Compound; Space group; Method; Remark; Magnetic moment [μB per formula unit]
Co4KO8; I4/m; r2SCAN; the magnetic order is undecided; 0.00
Al3CaP3; R3m; r2SCAN; -; 0.00
AlC4Hf2Ta2V; P6_3/mmc; r2SCAN; -; 0.00
Br2Cl8Pd5; P-1; r²SCAN+rVV10; -; 0.00
B2NaO6V; Cmc2_1; r2SCAN; -; 0.00
scandium monosulfide; P6_3/mmc; r²SCAN+rVV10; -; 0.00
Ba2Ir5Ni3; P6/mmm; r2SCAN; the magnetic order is undecided; 1.27
BiTaO4; Pbcn; r2SCAN; -; 0.00